MoSi2-type Ti2Pd (I4/mmm) / PBEsol+DMFT / electronic heat capacity coefficient γ: 5.064 mJ/(mol K²)
MnPd6In5 (Cmmm) / DFT (r2SCAN) / energy above hull: 5 meV/atom / cohesive energy: 3.88 eV/atom / states at Fermi level: 0.32 per eV per atom / unenhanced Sommerfeld coefficient: 9.1 mJ/(mol K²) / density: 10.29 g/cm³
CrTiVSe4 (Cm) / DFT (r2SCAN) / vibrational entropy (50 K): 16.8 J/(mol K) / vibrational entropy (100 K): 67.2 J/(mol K) / vibrational entropy (200 K): 157.5 J/(mol K) / vibrational entropy (298 K): 220.5 J/(mol K) / vibrational entropy (600 K): 338.1 J/(mol K) / vibrational entropy (1000 K): 426.3 J/(mol K)
Al2ZnFeLa (P4/mmm, no. 123) / DFT (r2SCAN) / energy above hull: 160 meV/atom / cohesive energy: 3.71 eV/atom / states at Fermi level: 0.31 per eV per atom / unenhanced Sommerfeld coefficient: 3.65 mJ/(mol K²) / density: 5.26 g/cm³
MoNb10 (C2/m, no. 12) / DFT (r2SCAN) / energy above hull: 5 meV/atom / cohesive energy: 6.38 eV/atom / states at Fermi level: 1.22 per eV per atom / unenhanced Sommerfeld coefficient: 31.8 mJ/(mol K²) / density: 8.71 g/cm³
Mn4VTa3 (P4/mmm, no. 123) / DFT (r2SCAN) / energy above hull: 53 meV/atom / cohesive energy: 5.28 eV/atom / states at Fermi level: 0.39 per eV per atom / unenhanced Sommerfeld coefficient: 7.36 mJ/(mol K²) / density: 11.98 g/cm³ / formation energy with spin-orbit coupling: -0.111 eV/atom
Ni12Cr3W (P4/mmm, no. 123) / DFT (r2SCAN) / energy above hull: 36 meV/atom / cohesive energy: 4.62 eV/atom / states at Fermi level: 0.82 per eV per atom / unenhanced Sommerfeld coefficient: 31.0 mJ/(mol K²) / density: 9.66 g/cm³ / formation energy with spin-orbit coupling: 0.017 eV/atom
glassy Ge28Se16S56 (at.%) / r2SCAN+rVV10 (remark: a learned potential made the glass) / vibrational entropy at 300 K: 3.94 k_B per atom / zero-point energy: 40.1 meV/atom